Calculated properties

Compound & Symmetry & System & measured & Functional & Calculated band-gap energy [eV] \\
\hline
MoCa$_3$O$_6$ & R$\bar{3}$ & - & - & hybrid DFT (HSE06) & 4.02 \\
TiMoS2Te2 & P3m1 & - & - & rev-vdW-DF2 & 0.00 \\
AgAl3O5 & P-6m2 & - & - & DFT (r2SCAN) & 2.42 \\
AlB2N3 & C2/m & at 0.5 GPa & - & r²SCAN+rVV10 & 3.43 \\
Mg$_2$NaCsAs$_2$ & P4mm & - & - & hybrid DFT (HSE06) & 1.39 \\
ordered RbI$_{0.8}$Br$_{0.2}$ & I4/mmm & - & - & hybrid DFT (HSE06) & 4.88 \\
MgCa$_2$P$_2$ & Cmc2$_1$ & - & - & hybrid DFT (HSE06) & 2.13 \\
GaRu$_2$La$_2$ & C2/c & - & - & DFT (PBEsol) & 0.00 \\
InCuGeS$_4$ & I$\bar{4}$ & - & - & HSE12s & 2.60 \\
C$_4$H$_5$N$_3$Se$_5$ & P$\bar{1}$ & - & - & HSE06+D3(BJ) & 1.82 \\
zinc-blende BP & F-43m & -3.6% biaxial strain in the (111) plane, other dimensions held & unstrained BP (F-43m): band gap 2.0 eV (298 K) & DFT (PBEsol) & 0.76 \\
ZrSrSi$_2$O$_7$ & C2 & +2% biaxial strain in the (001) plane, other dimensions held & - & HSEsol & 6.15 \\